According to r2SCAN+rVV10, PbThI6 (space group P-31c, No. 163) has a shear modulus of 8.5 GPa, a Young's modulus of 22.1 GPa, a Poisson ratio of 0.30, a density of 5.62 g/cm³, a hydrostatic bulk modulus of 18.2 GPa and a universal anisotropy index of 0.48.
According to r2SCAN, Bi2Pd3RhO8 (space group P-1, No. 2) has a shear modulus of 58.8 GPa, a Young's modulus of 151 GPa, a Poisson ratio of 0.28, a density of 9.06 g/cm³, a hydrostatic bulk modulus of 106 GPa and a universal anisotropy index of 0.53.
According to r2SCAN, BaZn2AlSn (space group I4mm, No. 107) has a shear modulus of 26.9 GPa, a Young's modulus of 68.6 GPa, a Poisson ratio of 0.27, a density of 5.69 g/cm³, a hydrostatic bulk modulus of 50.6 GPa and a universal anisotropy index of 0.06.
According to r2SCAN, NaBaIrH6 (space group F-43m) has a shear modulus of 15.5 GPa, a Young's modulus of 40.8 GPa, a Poisson ratio of 0.31, a density of 5.04 g/cm³, a hydrostatic bulk modulus of 36.4 GPa and a universal anisotropy index of 0.29.